First-principles data

When AlTaSe<sub>2</sub>S<sub>2</sub> (space group P-1, #2) is calculated with SevenNet-0 (machine-learned potential) (remark: doubtful: it includes the strain energy of another functional's geometry), the alloy formation enthalpy from the P2/m parent compounds AlTaS<sub>4</sub> and AlTaSe<sub>4</sub> is 5.984 meV atom⁻¹.
We ran r²SCAN+rVV10 on Cr1 O5 Ru1 (space group P1) and found that its net magnetization is 0.00 Bohr magnetons per atom.
When Ta<sub>5</sub>Mn<sub>4</sub>Ir (space group P4/mmm, #123) (uniaxial [110] strain of +1.2%) is calculated with r2SCAN, the lattice parameter along the a axis is 3.055 Å, the c is 15.62 Å, the D<sub>calc</sub> is 15.01 g cm⁻³, the average distance from each atom to its closest neighbor is 2.631 Å, the shortest bond length from Ir to its first coordination sphere is 2.774 Å and the longest Ir bond length in the first coordination shell is 3.231 Å.
We ran HSE06+SOC on p-type conduction in Tl<sub>2</sub>ZrS<sub>3</sub> (space group P2<sub>1</sub>/m, #11) and found that its absolute Seebeck coefficient S(T = 300 K) at doping level N = 1e+18 cm⁻³ is 413 μV K⁻¹, its absolute Seebeck coefficient S(T = 300 K) at doping level N = 1e+19 cm⁻³ is 220 μV K⁻¹, its absolute Seebeck coefficient S(T = 300 K) at doping level N = 1e+20 cm⁻³ is 71 μV K⁻¹ and its absolute Seebeck coefficient S(T = 300 K) at doping level N = 1e+21 cm⁻³ is 19 μV K⁻¹.